Q: What does optB88-vdW give for ordered Hf0.5Ti1.5Ge (space group I4mm)?
A: The heat of formation is -0.58 eV per atom.

Task: estimate the r²SCAN+U result for KMnF3 (space group I4/mcm).
Answer: heat of formation -3.04 eV per atom

Q: What does r2SCAN give for ScHf6N8 (space group Fm-3m)?
A: The heat of formation is -1.95 eV per atom.

Q: What does r2SCAN give for Ti5FeIr6 (space group Immm)?
A: The heat of formation is -0.86 eV per atom.

Q: What does r2SCAN give for Ba2MgAg3As4 (space group P-4m2)?
A: The heat of formation is -0.69 eV per atom.

Q: What does BLYP give for Ir4BiSb3Se4 (space group R3) (remark: doubtful: it includes the strain energy of another functional's geometry)?
A: The heat of formation is -0.16 eV per atom.

Task: estimate the vdW-DF3-opt2 result for Ca3SCl (space group P-3m1).
Answer: heat of formation -1.66 eV per atom

Task: estimate the r2SCAN result for Ba2PtInO6 (space group R-3m).
Answer: heat of formation -1.91 eV per atom

Q: What does r2SCAN give for Sc3InO (space group Cmcm)?
A: The heat of formation is -1.54 eV per atom.

Q: What does r2SCAN give for YFe2GaC (space group Cmcm)?
A: The heat of formation is -0.30 eV per atom.

Task: estimate the rVV10 result for In3PAsSb (space group Cm) (remark: doubtful: it includes the strain energy of another functional's geometry).
Answer: heat of formation -0.11 eV per atom

Task: estimate the LDA result for CsInS2 (space group I-4m2).
Answer: heat of formation -1.15 eV per atom